Computed values

Mn3Si2O10 (Pnnm) by r2SCAN+U → volume of the conventional unit cell (30 atoms) 259.2 Å³
HfZrRu2Sb2 (P-4m2) by HSEsol → unit cell volume 120.9 Å³, number of formula units Z 1, volume per atom 20.15 Å³